[r2SCAN meta-GGA] monoclinic AgAsP2Si2 (space group Cc): unit cell volume (Z = 4) = 483.6 Å³, volume per atom = 20.15 Å³
[r2SCAN meta-GGA] tetragonal AgAl4Cu3Y2 (space group P-4m2): unit cell volume = 177.0 Å³, number of formula units Z = 1
[r2SCAN meta-GGA] trigonal CoHf2 (space group P-3m1) (remark: doubtful): unit cell volume = 106.9 Å³, number of atoms in the cell = 6
[DFT (PBEsol)] monoclinic CaCdNb4O12 (space group C2/m): unit cell volume = 462.5 Å³, number of formula units Z = 2, volume per atom = 12.85 Å³
[DFT-LDA] LaRe2B2 (space group I4/mmm): unit cell volume = 165.1 Å³, number of atoms in the cell = 10
[DFT (PBEsol)] cubic Cu2MgSc (space group Fm-3m): unit cell volume = 250.9 Å³, number of formula units Z = 4, volume per atom = 15.68 Å³
[B1WC] Te (space group P3121): unit cell volume = 97.80 Å³, number of atoms in the cell = 3
[LDA+U] SrCaNb2O6 (space group P4/mmm): unit cell volume = 124.9 Å³, number of atoms in the cell = 10
[r2SCAN meta-GGA] tetragonal Ge2Pt2Sr (space group I4/mmm): unit cell volume (10 atoms) = 202.3 Å³
[HSE06 hybrid DFT] Eu2AlTaO6 (space group Fm-3m): unit cell volume = 471.6 Å³, number of formula units Z = 4
[r2SCAN meta-GGA] wurtzite InN (space group P63mc): unit cell volume (Z = 2) = 62.56 Å³
[r2SCAN meta-GGA] tetragonal ordered In0.75Al0.25Sb (space group I-42m): unit cell volume = 538.0 Å³, number of atoms in the cell = 16, volume per atom = 33.63 Å³
[TM] rhombohedral BaLa2Pt (space group R-3m): unit cell volume (hexagonal axes, 12 atoms) = 476.2 Å³
[SevenNet-l3i5 (machine-learned potential)] monoclinic BTi (space group P21/m): unit cell volume (Z = 2) = 42.61 Å³, volume per atom = 10.65 Å³
[r2SCAN meta-GGA] tetragonal Au2CaZn2 (space group I4/mmm): unit cell volume = 198.8 Å³, number of atoms in the cell = 10, volume per atom = 19.88 Å³
[r2SCAN meta-GGA] orthorhombic C2Si3Sn (space group Cmc21): unit cell volume = 337.1 Å³, number of formula units Z = 4, volume per atom = 14.05 Å³